Within Boltzmann equation in the hybrid HSE06, rock-salt NiO (temperature: 300) is found to have a mean width of the phonons, as a share of their frequency, at 300 K by the Boltzmann equation in HSE06 of 1.52 % and a share of the lattice thermal conductivity that is tunnelling between modes at 300 K by the Boltzmann equation in HSE06 of 0.37 %.